Computed values

compound & space group & functional & unit cell volume (16 atoms) [Å³] & volume per atom [Å³] \\
\hline
Ca2AuAg & No. 225 & LDA+SOC & 352.9 & 22.05 \\